Crystal & Space group & Theory & Result \\
\hline
B11 TiAg & P4/nmm & r2SCAN & rms vibrational amplitude of titanium along a single axis at T = 0 K 0.042 Å; rms vibrational amplitude of silver along a single axis at T = 0 K 0.040 Å \\
monoclinic KYW & C2/c, No. 15 & r2SCAN & rms vibrational amplitude of potassium along a single axis at T = 0 K 0.061 Å; rms vibrational amplitude of yttrium along a single axis at T = 0 K 0.035 Å; rms vibrational amplitude of tungsten along a single axis at T = 0 K 0.028 Å; rms vibrational amplitude of oxygen along a single axis at T = 0 K 0.057 Å \\
orthorhombic Tl$_4$KI$_5$ & Immm, No. 71 & r2SCAN+rVV10 & rms vibrational amplitude of potassium along a single axis at T = 0 K 0.069 Å; rms vibrational amplitude of thallium along a single axis at T = 0 K 0.049 Å; rms vibrational amplitude of iodine along a single axis at T = 0 K 0.053 Å \\
tetragonal VTaCu$_6$S$_8$ & P$\bar{4}$m2, No. 115 & r2SCAN & rms vibrational amplitude of copper along a single axis at T = 0 K 0.050 Å; rms vibrational amplitude of tantalum along a single axis at T = 0 K 0.030 Å; rms vibrational amplitude of vanadium along a single axis at T = 0 K 0.039 Å; rms vibrational amplitude of sulfur along a single axis at T = 0 K 0.050 Å \\
ZnAl4O7 & C2/c & r2SCAN & rms vibrational amplitude of zinc along a single axis at T = 0 K 0.042 Å; rms vibrational amplitude of aluminum along a single axis at T = 0 K 0.044 Å; rms vibrational amplitude of oxygen along a single axis at T = 0 K 0.055 Å \\
tetragonal Hg$_2$GeSiAs$_4$ & I$\bar{4}$, No. 82 & r2SCAN+rVV10 & rms vibrational amplitude of mercury along a single axis at T = 0 K 0.045 Å; rms vibrational amplitude of germanium along a single axis at T = 0 K 0.042 Å; rms vibrational amplitude of silicon along a single axis at T = 0 K 0.050 Å; rms vibrational amplitude of arsenic along a single axis at T = 0 K 0.043 Å \\
orthorhombic AlMgON & Pca2$_1$, No. 29 & r2SCAN & rms vibrational amplitude of magnesium along a single axis at T = 0 K 0.049 Å; rms vibrational amplitude of aluminum along a single axis at T = 0 K 0.042 Å; rms vibrational amplitude of oxygen along a single axis at T = 0 K 0.052 Å; rms vibrational amplitude of nitrogen along a single axis at T = 0 K 0.049 Å \\
tetragonal Fe$_4$ScP$_2$ & P4$_2$/mnm, No. 136 & r2SCAN & rms vibrational amplitude of scandium along a single axis at T = 0 K 0.046 Å; rms vibrational amplitude of iron along a single axis at T = 0 K 0.043 Å; rms vibrational amplitude of phosphorus along a single axis at T = 0 K 0.048 Å \\
orthorhombic Ga$_2$BaSe$_2$S$_2$ & Cccm, No. 66 & r2SCAN+rVV10 & rms vibrational amplitude of barium along a single axis at T = 0 K 0.043 Å; rms vibrational amplitude of gallium along a single axis at T = 0 K 0.045 Å; rms vibrational amplitude of selenium along a single axis at T = 0 K 0.045 Å; rms vibrational amplitude of sulfur along a single axis at T = 0 K 0.055 Å \\
tetragonal GaInAs$_2$ & I$\bar{4}$2d, No. 122 & r2SCAN+rVV10 & rms vibrational amplitude of indium along a single axis at T = 0 K 0.041 Å; rms vibrational amplitude of gallium along a single axis at T = 0 K 0.044 Å; rms vibrational amplitude of arsenic along a single axis at T = 0 K 0.041 Å \\
usovite-type Cr$_2$CuCaBa$_2$F$_{14}$ & - & r2SCAN+U & rms vibrational amplitude of barium along a single axis at T = 0 K 0.039 Å; rms vibrational amplitude of calcium along a single axis at T = 0 K 0.048 Å; rms vibrational amplitude of copper along a single axis at T = 0 K 0.043 Å; rms vibrational amplitude of chromium along a single axis at T = 0 K 0.040 Å; rms vibrational amplitude of fluorine along a single axis at T = 0 K 0.065 Å \\
face-centered cubic metallic rhodium & - & r2SCAN & rms vibrational amplitude of rhodium along a single axis at T = 0 K 0.032 Å \\